First-principles data

- Sr$_{2}$Ni$_{3}$ intermetallic (space group P-3m1, no. 164): MS-B86bl conventional cell volume (Z = 1) 127.2 Å³